With r2SCAN+rVV10, we obtain for tetragonal AgAlCl4 [I-4, No. 82] a silver 4d occupation number per atom of 9.9, an Ag 4d-band center vs. VBM (occupied states) of -1.25 eV, an aluminum 3p occupation number per atom of 1.5, a chlorine 3p occupation number per atom of 5.5 and a Cl 3p-band center vs. VBM (occupied states) of -2.36 eV.